[r²SCAN] IrNbZn (P6̄2m, No. 189): absorption cross section per unit volume of a small sphere in water from 400 to 700 nm = 10 μm²/μm³, absorption cross section per unit volume of a small sphere in water from 700 to 1350 nm = 4.0 μm²/μm³
[r²SCAN] Au₃O₂Rb₉ (P3̄m1, No. 164): absorption cross section per unit volume of a small sphere in water from 400 to 700 nm = 7.5 μm²/μm³, absorption cross section per unit volume of a small sphere in water from 700 to 1350 nm = 22 μm²/μm³
[r²SCAN] AuIrZn (P4/nmm, No. 129): absorption cross section per unit volume of a small sphere in water from 400 to 700 nm = 14 μm²/μm³, absorption cross section per unit volume of a small sphere in water from 700 to 1350 nm = 3.9 μm²/μm³
[r²SCAN] Al₂Ge₂Tb (P3̄m1, No. 164): absorption cross section per unit volume of a small sphere in water from 400 to 700 nm = 11 μm²/μm³, absorption cross section per unit volume of a small sphere in water from 700 to 1350 nm = 7.6 μm²/μm³
[r²SCAN] InPdTb (P6̄2m, No. 189): absorption cross section per unit volume of a small sphere in water from 400 to 700 nm = 17 μm²/μm³, absorption cross section per unit volume of a small sphere in water from 700 to 1350 nm = 6.5 μm²/μm³
[r²SCAN] NiRhZn (P-3m1): absorption cross section per unit volume of a small sphere in water from 400 to 700 nm = 15 μm²/μm³, absorption cross section per unit volume of a small sphere in water from 700 to 1350 nm = 3.7 μm²/μm³
[r²SCAN] Nb₅Pt₂Ta₄ (C2/m, No. 12): absorption cross section per unit volume of a small sphere in water from 400 to 700 nm = 13 μm²/μm³, absorption cross section per unit volume of a small sphere in water from 700 to 1350 nm = 3.1 μm²/μm³
[r²SCAN] CuAgAu2 (I4/mmm): absorption cross section per unit volume of a small sphere in water from 400 to 700 nm = 31 μm²/μm³, absorption cross section per unit volume of a small sphere in water from 700 to 1350 nm = 0.98 μm²/μm³